First-principles data

Calculations on Pb2CN2Cl2 in C2/m with DFT-PBEsol yield an electron band mass of 0.65 m0.

With DFT-r2SCAN, we obtain for Zr2FePdSb2 in I-42d a frequency of the strongest IR mode of 245 cm-1, an intensity of the strongest IR band of 1633 km/mol, a total integrated IR intensity of 3506 km/mol and a highest polar LO phonon frequency of 288 cm-1.

Calculations on TlIBr in I4/mmm with r2SCAN+rVV10 yield a calculated E_g (direct) of 1.95 eV and a calculated E_gap with SO coupling of 1.56 eV.

Calculations on B3AlP3As in Pmm2 with DFT-HSE06 yield a crystal density of 3.365 g/cm^3, a mean NN distance of 2.049 angstrom, a unit-cell parameter a of 3.357 angstrom, a unit cell dimension b of 3.372 angstrom, a cell length c of 9.906 angstrom and an average nearest-neighbor distance at the 4-coordinate B site of 2.019 angstrom.

With r2SCAN+rVV10, we obtain for HgBi2 in P-3m1 a formation energy of 0.06 eV/atom.

Calculations on MgHg2Se2Te in Imm2 with CAM-B3LYP yield an atomic volume of 30.5 Å3/atom.

With r2SCAN+SOC, we obtain for V4Cr3Pt in P4/mmm a magnetic anisotropy constant K of -0.76 MJ/m³ and a magnetic anisotropy energy (MAE) of -0.072 meV per magnetic atom.

With DFT-r2SCAN, we obtain for LaHf5 in P-62m a nearest-neighbour Hf–Hf distance of 3.13 angstrom and a nearest-neighbour bond length d(La–Hf) of 3.28 angstrom.

With DFT-HSE06, we obtain for NH4PH2S2 in Cmme a calculated E_g of 4.13 eV.

With DFT-r2SCAN, we obtain for ScTiAs2 in R-3m a Sc 3d electron count per atom (filled states) of 1.9, an occupied Sc 3d band centre relative to E_F of -3.02 eV, a Ti 3d electron count per atom (filled states) of 2.8, an occupied Ti 3d band centre relative to E_F of -2.60 eV, an As 4s electron count per atom (filled states) of 1.6 and an occupied As 4s band centre relative to E_F of -11.48 eV.

Calculations on Sr5Ir3O12 in P-62m with DFT-r2SCAN yield a calculated E_gap with SO coupling of 0.00 eV.

Calculations on an aluminum-on-indium antisite defect in ordered CuIn0.5Al0.5Se2 in I-4 (growth conditions giving the lowest defect formation energy) with r2SCAN with HSE06 band edges yield a formation energy for E_F in the middle of the band gap of 0.04 eV.

With r2SCAN+U, we obtain for CaFe2O2(AsO4)2 in C2/m an electron effective mass along the b axis of 2.9 m0 and a m_e* at 8° from the (100) plane normal of 47 m0.

With DFT-PBEsol, we obtain for CsPS2 in R-3m a θ_D from the mean sound velocity of 338.2 K.

Calculations on ScCuGa2 in Pnma with DFT-r2SCAN yield a Cu quadrupolar coupling constant C_Q (absolute value) of 3.91 MHz and a highest ν_NQR(Cu) of 2.23 MHz.

Calculations on Fm-3m Co2MnAl(100) on Pnma AlO2H(100) with r2SCAN+rVV10 yield a shortest distance across the interface of 2.12 angstrom and an interface dipole of 1.53 eV.